Computed values

We ran mBEEF on substitutional nickel on the manganese site in MnMo2Ti in F-43m, no. 216 (on 1 of 8 sublattice sites) and found that its D(E) averaged from about 0.4 eV below to about 0.4 eV above E_F is 0.720 states/eV per atom.
When MgCaBaSb2 in Cmc21, no. 36 (300 K) is calculated with r2SCAN+rVV10, the median MFP of heat-carrying phonons is 28 nm, the v_median of heat-carrying phonons is 1.9 km s⁻¹ and the median lifetime of heat-carrying phonons is 13 ps.
We ran r2SCAN with HSE06 band edges on a zinc vacancy in Au2ZnF8 in P21/c, no. 14 (remark: further charges may be stable) and found that its number of singly occupied orbitals in the -1 charge state is 1 and its number of singly occupied orbitals in the -2 charge state is 0.00.
We ran HSE on MoNb9O25 in C2, no. 5 and found that its largest eigenvalue of the hole effective mass tensor is 27 m_e, its density-of-states mass m_d* for holes is 5.2 m_e and its N_V (300 K) is 3e+20 per cm³.
We ran HSE on InSc5 in P-62m, no. 189 and found that its atomic volume is 24 Å³/atom.
We ran r2SCAN+rVV10 on C6H18Cl4P2Si in P21/c, no. 14 and found that its B/G ratio is 1.89, its speed of sound (longitudinal) is 3.58 km s⁻¹, its speed of sound (transverse waves) is 2.00 km s⁻¹, its Debye-averaged speed of sound is 2.22 km s⁻¹, its Debye characteristic temperature is 299 K and its κ_L,min is 0.86 W m⁻¹ K⁻¹.
When Sm3SbO3 in C2/m, no. 12 (300 K) is calculated with r²SCAN, the κ_L along a is 2.3 W m⁻¹ K⁻¹, the lattice thermal conductivity along [010] is 3.8 W m⁻¹ K⁻¹ and the κ_L,c is 2.0 W m⁻¹ K⁻¹.
When Ni8Pt2FeMn5 in P-1, no. 2 (biaxially strained by -3% in the (001) plane) is calculated with GGA-PBEsol (remark: doubtful), the net magnetic moment μ is 0.8 Bohr magnetons per atom.
We ran r2SCAN+U on Mn3NiMgO8 in Pmn21, no. 31 and found that its compression modulus is 165 GPa.
We ran r2SCAN+rVV10 on Al2O3-MgO glass (molar ratio 61.3:38.7) (remark: a learned potential made the glass) and found that its harmonic c_V at 500 K is 1.03 J g⁻¹ K⁻¹ and its harmonic c_V at 600 K is 1.08 J g⁻¹ K⁻¹.
We ran r2SCAN+rVV10 on AlAuTe2 in Ibam, no. 72 and found that its electron occupation of the 5d subshell per gold atom is 9.8, its centroid of the occupied Au 5d PDOS (E_VBM = 0) is -3.15 eV, its electron occupation of the 3p subshell per aluminum atom is 1.8, its electron occupation of the 5s subshell per tellurium atom is 1.7, its centroid of the occupied Te 5s PDOS (E_VBM = 0) is -11.14 eV and its electron occupation of the 5p subshell per tellurium atom is 4.4.
When MnFeSrSi2 in I-4m2, no. 119 is calculated with SevenNet-0 (machine-learned potential), the atomic volume is 18 Å³/atom.
We ran HSE on Cd3Cs4F10 in I4/mmm, no. 139 and found that its computed band gap is 5.6 eV.
We ran GGA-PBEsol on Zn4Se3Te in R3m, no. 160 and found that its computed direct band gap is 0.458 eV.
We ran r²SCAN on Sn2Al3AuCa3 in P-62m, no. 189 and found that its Im ε_inter at ħω = 0.5 eV is 7.8, its Im ε_inter at ħω = 0.75 eV is 10, its Im ε_inter at ħω = 1 eV is 22, its Im ε_inter at ħω = 1.25 eV is 49, its Im ε_inter at ħω = 1.5 eV is 36 and its Im ε_inter at ħω = 2 eV is 31.
When PdNb5Ta4 in P4/mmm, no. 123 is calculated with r²SCAN, the NN Ta–Nb separation is 2.82 Å and the NN Nb–Pd separation is 2.83 Å.